Sc2Te2Se [Cc], +3% [010]/[001] shear strain; HSE; wavenumber of the lowest-lying optical phonon at the Brillouin zone centre (negative if imaginary) 59.75 cm-1
Ca4AsNSe [I4mm]; r²SCAN; bulk modulus B_0 58 GPa
AgMnSe2 [P-3m1], neutral V_Se, 36-atom cell, chemical potentials of the pure elements; GGA-PBEsol; energy of formation 1.06 eV
InAl5As3P3 [P3m1], uniaxial strain ε = -0.75% along [11-20]; B3LYP; computed energy gap 1.86 eV